DFT results

Crystal; Space group; Case; Method; Remark; Formation energy with Fermi level in mid gap [eV]
Y3CuGeSe7; P63; Sb on Ge's site, in the growth that favours it most; r2SCAN with HSE06 band edges; -; 1.39
β-Ga₂Se₃; -; Ce_{Ga}, site 4a at 0.03 0.25 0.5, in the growth that favours it most; r2SCAN with HSE06 band edges; -; 1.86
BeCdSi2P4; I-4; C on P's site, in the growth that favours it most; r2SCAN with HSE06 band edges; -; 1.76
TaRuSb; F-43m; Te on Sb's site, in the growth that favours it most; r2SCAN with HSE06 band edges; further charges may be stable; 0.19
BaS₃; No. 113; Cl_{S}, site 4e at 0.18 0.68 0.48, in the growth that favours it most; r2SCAN+rVV10 with HSE06 band edges; -; 1.03
La₂OSeF₂; No. 166; Hᵢ, in the growth that favours it most; r2SCAN with HSE06 band edges; -; 1.17
ordered Sr₀.₅Ca₀.₅P; No. 189; V_{P}, site 4h at 1/3 2/3 0.31, in the growth that favours it most; r2SCAN+rVV10 with HSE06 band edges; -; 1.04
wolframite-type GaTaO4; P2/c; Ta vacancy, in the growth that favours it most; r2SCAN with HSE06 band edges; further charges may be stable; 6.65
C₆H₇BrO₃; No. 19; V_{H}, site 4a at 0.18 0.22 0.18, in equilibrium with the phases into which the crystal would decompose; r2SCAN+rVV10 with HSE06 band edges; further charges may be stable; 1.93
Bi₂(SeO₃)₃; No. 14; Cl_{O}, site 4e at 0.06 0.05 0.43, in the growth that favours it most; r2SCAN with HSE06 band edges; -; 1.33
Ga₅P₃Se₃; No. 25; V_{Se}, site 1b at 0 0.5 0.26, in the growth that favours it most; r2SCAN with HSE06 band edges; -; 1.26
LiNb6Cl19; Pmma; Se on Cl's site, site 4j at 0.15 0.5 0.93, in the growth that favours it most; r2SCAN+rVV10 with HSE06 band edges; -; 0.40
Zn₄P₆N₁₂S; No. 217; Nd_{Zn}, in equilibrium with the phases into which the crystal would decompose; r2SCAN with HSE06 band edges; -; 1.35
Sr₂YAg₅S₆; No. 12; Sr_{Ag}, site 2a at 0 0 0, in the growth that favours it most; r2SCAN with HSE06 band edges; further charges may be stable; 1.29
TbSF; No. 129; Zr_{Tb}, in the growth that favours it most; r2SCAN with HSE06 band edges; further charges may be stable; 0.00
CdBeS₂; No. 33; F_{S}, site 4a at 0.05 0.6 0.66, in the growth that favours it most; r2SCAN with HSE06 band edges; further charges may be stable; 1.55
BeSnP₂; No. 122; P_{Sn}, in the growth that favours it most; r2SCAN with HSE06 band edges; -; 1.17
Ba₃InSe₄Br; No. 140; Mg_{In}, in the growth that favours it most; r2SCAN+rVV10 with HSE06 band edges; -; -0.17
y-Y₂Si₂O₇; -; Cl_{O}, site 4f at 0.33 0.08 0.59, in the growth that favours it most; r2SCAN with HSE06 band edges; further charges may be stable; 1.71
Bi2Pt2O7; Fd-3m; Bi on Pt's site, in equilibrium with the phases into which the crystal would decompose; r2SCAN with HSE06 band edges; -; 1.08
alpha-Ge; -; B_{Ge}, in the growth that favours it most; r2SCAN with HSE06 band edges; -; 0.69
tetradymite-type Bi₂Te₂Se; No. 166; N_{Se}, in the growth that favours it most; r2SCAN+rVV10 with HSE06 band edges; -; 3.46
huntite (CaMg₃(CO₃)₄); -; Hᵢ, in the growth that favours it most; r2SCAN with HSE06 band edges; -; 2.00
ordered ZnTe₀.₅Se₀.₅; No. 115; Se_{Zn}, in the growth that favours it most; r2SCAN+rVV10 with HSE06 band edges; further charges may be stable; 2.18
K₇BaY₂B₁₅O₃₀; No. 155; Sr_{K}, site 9d at 0.49 0 0, in the growth that favours it most; r2SCAN with HSE06 band edges; further charges may be stable; -0.98
wurtzite BeO; P63mc; Cu on Be's site, in the growth that favours it most; r2SCAN with HSE06 band edges; -; 1.35
Be₂SnGeP₄; No. 82; Al_{Ge}, in the growth that favours it most; r2SCAN with HSE06 band edges; -; -0.02
orthorhombic CaGe₂O₅; -; Ca_{Ge}, site 4h at 0.11 0.65 0.5, in the growth that favours it most; r2SCAN with HSE06 band edges; further charges may be stable; 4.39
CaAl₂SiO₆; No. 9; V_{Si}, in the growth that favours it most; r2SCAN with HSE06 band edges; further charges may be stable; 3.01
SrY₂O₄; No. 63; La_{Sr}, in the growth that favours it most; r2SCAN with HSE06 band edges; -; -1.93
InSbS₃; No. 62; S_{In}, in the growth that favours it most; r2SCAN+rVV10 with HSE06 band edges; -; 1.19
rocksalt PbTe; -; Li_{Pb}, in the growth that favours it most; r2SCAN+rVV10 with HSE06 band edges; -; -0.07